[r2SCAN meta-GGA] EuHfZr2N4 (R3m): net moment per formula unit = 0.00 μB
[HSE06 hybrid DFT] Ag16Ge7O20(PO4) (P1): net magnetisation per formula unit = 0.00 Bohr magnetons
[TM] BaSrFe4Se8 (P4/m, no. 83) (remark: not the ground state): total spin moment = 12.00 μB/formula unit
[r²SCAN+U+rVV10] Cu2O3 (R-3c, no. 167): net moment = 0.00 μB/formula unit
[r2SCAN meta-GGA] La2Ni2In (P4/mbm): magnetic moment per formula unit = 0.00 μB
[r2SCAN meta-GGA] HgGa2O4 (Pnma, no. 62): total spin moment = 0.00 μB per formula unit
[r2SCAN meta-GGA] Cs2AgGeCl5 (C2/m): magnetic moment = 0.00 μB/formula unit
[r²SCAN+rVV10] Mg2CdB2 (R-3m, no. 166): magnetic moment per formula unit = 0.00 μB
[r²SCAN+U] Li3Mg5Ti14Si2O32 (P1, no. 1): net magnetic moment = 0.00 μB per formula unit
[r²SCAN+U] ZnNi3O4 (Pm-3m, no. 221): magnetic moment = 0.00 μB per formula unit
[vdW-DF3-opt2] HfWTe2 (P2_1/m, no. 11): magnetic moment per formula unit = 0.00 μB
[r2SCAN meta-GGA] CaHfBi (P4/nmm, no. 129): magnetic moment per formula unit = 0.00 μB
[r2SCAN meta-GGA] ZrTiN (C2/m, no. 12): magnetic moment = 0.28 μB/formula unit
[r²SCAN+rVV10] Y6CuTe2 (P-62m): magnetic moment = 0.86 μB per formula unit
[r2SCAN meta-GGA] Rb2AgRhCl6 (Fm-3m, no. 225): net magnetic moment = 0.00 μB per formula unit
[r2SCAN meta-GGA] CsRh2P2 (I4/mmm, no. 139): magnetic moment = 0.00 μB per formula unit